DFT results

Formula; Space group; System; Method; Remark; Result
AgCd2AlS4; I-42m, tetragonal; -; r²SCAN+rVV10+SOC; -; formation energy -0.90 eV per atom
Cs5AgO2Te; P4/mmm, tetragonal; -; r2SCAN meta-GGA; -; bulk modulus 19 GPa
V5Mo7; C2/m; -; r2SCAN meta-GGA; -; states at the Fermi level 0.57 per eV per atom
(110) Ag2HgGeSeS3 surface; Cm, monoclinic; top layer half a layer of Hg, then Se, from the bulk band edges; HSE06 hybrid DFT; -; surface ionization energy 5.89 eV
MgZn14Ga; Amm2, orthorhombic; -; r2SCAN meta-GGA; -; states at the Fermi level 0.23 per eV per atom
Cs3Rb2InBr6; C2/m, monoclinic; -; r²SCAN+rVV10; -; "hole mass (along b) 2.5 m_e; hole mass (along c) 3.1 m_e"
Ca3In4Ge2; P-62m; -; r2SCAN meta-GGA; -; "permittivity at 633 nm (ε1) 2.5; permittivity at 633 nm (ε2) 32"
CrCo2Al; Fm-3m; -1% biaxial strain in the (001) plane; DFT (PBEsol); -; lowest optical phonon at the zone centre (negative if imaginary) 232.6 cm⁻¹
K4ReO5; I4, tetragonal; -; r2SCAN meta-GGA; -; "largest atomic moment 0.35 μB; magnetisation 0.07 T; lead of parallel spins over the best other order 1 meV per magnetic atom"
InGa6AlN8; P3m1, trigonal; neutral vacancy on the nitrogen sublattice (site 7 of 8), 48 atoms/cell; HSE06 hybrid DFT; doubtful: the k-mesh, or the interpolation on it, may be too coarse; "net spin moment of the cell 0.500 μB; largest spin moment on one atom 0.062 μB"
K2Au2SnS4; P-1, triclinic; fluorine dopant on a sulfur site, Wyckoff 2i, at 0.21 0.5 0.26 in direct coordinates; HSE06 hybrid DFT; -; "transition level above valence band (+1/-1) 1.67 eV; transition level below conduction band (+1/-1) 0.99 eV"
CaMg3O2S2; C2, monoclinic; -; r²SCAN-L; -; computed band gap 3.04 eV
CaHf3N4; P6_3/mmc, hexagonal; neutral nitrogen self-interstitial, 48 atoms/cell; r2SCAN meta-GGA; -; density of states within about 0.4 eV of the Fermi level 0.205 states/eV per atom
CaPdF5; C2/c, monoclinic; -; SevenNet-0 (machine-learned potential); -; lowest optical phonon at the zone centre (negative if imaginary) -211.6 cm⁻¹
orthorhombic MnCoSi; Pnma; at 600 K; r2SCAN meta-GGA; "metallic, and in good metals electrons carry most of the heat; by PBEsol, their part is 13 W/(m K) at 300 K; the lattice part leaves out scattering by electrons, so may be too high"; "lattice thermal conductivity 6.2 W/(m K); isotopically pure lattice thermal conductivity 6.2 W/(m K); lattice thermal conductivity in 100 nm grains 4.8 W/(m K); lattice thermal diffusivity 1.9 mm²/s; isochoric heat capacity 3.32 MJ/(m³ K); heat capacity weighted anharmonic linewidth percent of frequency 1.8"
YBO2Se; Cmc2_1, orthorhombic; interstitial hydrogen atom, growth conditions giving the lowest defect formation energy; r²SCAN with HSE06 band edges; -; "formation energy with Fermi level at valence band top (charge +1) 0.32 eV; formation energy with Fermi level at valence band top (charge -1) 2.75 eV"